Task: estimate the r2SCAN+rVV10 with HSE06 band edges result for CuBSe2 (101) [I-42d] with a TlCl (100) [Pm-3m] overlayer.
Answer: valence offset (film less substrate) -0.706 eV and conduction offset (film less substrate) -0.785 eV

Q: What does r2SCAN+rVV10 with HSE06 band edges give for PbS (100) [Fm-3m] with a Mg2NF (001) [I41/amd] overlayer?
A: The valence offset (film less substrate) is -1.38 eV.

Q: What does r2SCAN+rVV10 with HSE06 band edges give for ZnCN2 (110) [I-42d] with a CsS (010) [Immm] overlayer?
A: The valence offset (film less substrate) is 3.11 eV and the conduction offset (film less substrate) is 0.89 eV.

Q: What does r2SCAN+rVV10 with HSE06 band edges give for CaF2 (111) [Fm-3m] with a KLaO2 (0001) [R-3m] overlayer?
A: The valence offset (film less substrate) is 6.51 eV and the conduction offset (film less substrate) is 2.14 eV.

Task: estimate the r2SCAN+rVV10 with HSE06 band edges result for Si (111) [Fd-3m] with a PbTe (100) [Fm-3m] overlayer.
Answer: valence offset (film less substrate) 0.000526 eV and conduction offset (film less substrate) -0.730 eV

Task: estimate the r2SCAN+rVV10 with HSE06 band edges result for Pnma GdScO3(100) on P21/c Ba2TiO4(10-1) (remark: 4f levels left out).
Answer: valence offset (film less substrate) 0.21 eV and conduction offset (film less substrate) 0.73 eV

Q: What does r2SCAN+rVV10 with HSE06 band edges give for Ca3BiN (100) [Pm-3m] with a GeAsSe (001) [Pnna] overlayer?
A: The valence offset (film less substrate) is -1.65 eV.

Q: What does r2SCAN+rVV10 with HSE06 band edges give for Fd-3m La2Hf2O7(110) on Pnnm PtO2(010)?
A: The valence offset (film less substrate) is -0.49 eV and the conduction offset (film less substrate) is 3.30 eV.